Computed values

Q: What does r²SCAN give for BaPtGa6 [#123]?
A: The avg. Bader charge (Ba) is 1.19 e, the avg. Bader charge (Pt) is -1.34 e and the avg. Bader charge (Ga) is 0.03 e.

Q: What does r²SCAN give for LaPt5Si3 [#63]?
A: The avg. Bader charge (La) is 1.77 e, the avg. Bader charge (Pt) is -1.09 e and the avg. Bader charge (Si) is 1.23 e.

Task: estimate the r²SCAN result for Rb2Pb2(CO3)3 [#199].
Answer: avg. Bader charge (Rb) 0.89 e, avg. Bader charge (Pb) 1.52 e, avg. Bader charge (C) 2.31 e and avg. Bader charge (O) -1.31 e

Task: estimate the r²SCAN result for Zr6CoBi2 [#189].
Answer: avg. Bader charge (Zr) 0.94 e, avg. Bader charge (Co) -2.25 e and avg. Bader charge (Bi) -1.68 e

Task: estimate the r2SCAN+rVV10 result for CaSnSeS [#25].
Answer: avg. Bader charge (Ca) 1.51 e, avg. Bader charge (Sn) 0.98 e, avg. Bader charge (Se) -1.30 e and avg. Bader charge (S) -1.19 e

Q: What does r²SCAN give for CaCu5Si2 [Immm]?
A: The avg. Bader charge (Ca) is 1.40 e, the avg. Bader charge (Cu) is -0.20 e and the avg. Bader charge (Si) is -0.19 e.

Q: What does r²SCAN give for Rb3LiCr2O8 [#164]?
A: The avg. Bader charge (Rb) is 0.88 e, the avg. Bader charge (Li) is 0.93 e, the avg. Bader charge (Cr) is 2.16 e and the avg. Bader charge (O) is -0.99 e.

Task: estimate the r²SCAN result for CsRaSiO3(OH) [#4].
Answer: avg. Bader charge (Cs) 0.84 e, avg. Bader charge (Ra) 1.68 e, avg. Bader charge (H) 0.61 e, avg. Bader charge (Si) 3.28 e and avg. Bader charge (O) -1.60 e

Task: estimate the r²SCAN result for Pd8SbSe2 [#12].
Answer: avg. Bader charge (Pd) -0.05 e, avg. Bader charge (Sb) 0.71 e and avg. Bader charge (Se) -0.16 e

Task: estimate the r²SCAN result for Np3P4 [I-43d].
Answer: avg. Bader charge (Np) 1.66 e and avg. Bader charge (P) -1.24 e

Q: What does r²SCAN give for ZrRuB4 [#65]?
A: The avg. Bader charge (Zr) is 1.91 e, the avg. Bader charge (Ru) is -0.05 e and the avg. Bader charge (B) is -0.47 e.

Task: estimate the r²SCAN result for Ce2NiO2Se2 [#115].
Answer: avg. Bader charge (Ce) 2.08 e, avg. Bader charge (Ni) 0.26 e, avg. Bader charge (O) -1.28 e and avg. Bader charge (Se) -0.93 e

Q: What does r²SCAN give for Mg5NiAg6 [#71]?
A: The avg. Bader charge (Mg) is 1.56 e, the avg. Bader charge (Ni) is -0.10 e and the avg. Bader charge (Ag) is -1.28 e.

Q: What does r2SCAN+rVV10 give for C12H8Cl2MnN4 [#14]?
A: The avg. Bader charge (Mn) is 1.45 e, the avg. Bader charge (C) is 0.36 e, the avg. Bader charge (N) is -1.30 e, the avg. Bader charge (H) is 0.12 e and the avg. Bader charge (Cl) is -0.74 e.

Task: estimate the r²SCAN result for Ta4ZnC2As [#187].
Answer: avg. Bader charge (Ta) 1.48 e, avg. Bader charge (Zn) -0.67 e, avg. Bader charge (C) -2.04 e and avg. Bader charge (As) -1.20 e

Q: What does r²SCAN give for LaPt4Zn [#65]?
A: The avg. Bader charge (La) is 1.74 e, the avg. Bader charge (Pt) is -0.58 e and the avg. Bader charge (Zn) is 0.56 e.

Q: What does r²SCAN give for YAgAu4 [F-43m]?
A: The avg. Bader charge (Y) is 1.87 e, the avg. Bader charge (Ag) is -0.03 e and the avg. Bader charge (Au) is -0.46 e.

Task: estimate the r²SCAN result for SrCo2Al9 [I41/amd].
Answer: avg. Bader charge (Sr) 1.27 e, avg. Bader charge (Co) -3.45 e and avg. Bader charge (Al) 0.62 e

Task: estimate the r²SCAN result for ZrAgAuIn [#216].
Answer: avg. Bader charge (Zr) 1.63 e, avg. Bader charge (Ag) -0.65 e, avg. Bader charge (Au) -1.29 e and avg. Bader charge (In) 0.32 e

Q: What does r²SCAN give for MnC4N6 [Pnnm]?
A: The avg. Bader charge (Mn) is 1.60 e, the avg. Bader charge (C) is 1.78 e and the avg. Bader charge (N) is -1.45 e.

Task: estimate the r²SCAN result for Ag2TiTeO6 [#146].
Answer: avg. Bader charge (Ag) 0.74 e, avg. Bader charge (Ti) 2.33 e, avg. Bader charge (Te) 3.38 e and avg. Bader charge (O) -1.20 e

Task: estimate the r²SCAN result for La6CO5 [#12].
Answer: avg. Bader charge (La) 1.58 e, avg. Bader charge (C) -2.09 e and avg. Bader charge (O) -1.48 e

Q: What does r²SCAN give for RaSi7P10 [#1]?
A: The avg. Bader charge (Ra) is 1.51 e, the avg. Bader charge (Si) is 2.06 e and the avg. Bader charge (P) is -1.59 e.

Task: estimate the r2SCAN+U result for NiGeSbO6 [#163].
Answer: avg. Bader charge (Ni) 1.46 e, avg. Bader charge (Ge) 2.53 e, avg. Bader charge (Sb) 3.05 e and avg. Bader charge (O) -1.17 e